AlAsHNa in P6_3mc, no. 186, uniaxial [11-20] strain of +2%, laterally clamped by r2SCAN → lowest optical phonon at the zone centre (negative if imaginary) 57.20 cm⁻¹, mean electronic relative permittivity 5.772, long-wavelength refractive index (mean over directions) 2.402